With r²SCAN, we obtain for intermetallic MgScRhPt (P42/mmc) a conventional cell volume (8 atoms) of 128.0 Å³ and a volume per atom of 16.00 Å³.